{"compound": "LiBTe2", "space_group": "I-42d", "method": "HSE06+D3", "theoretical band gap [eV]": 1.58}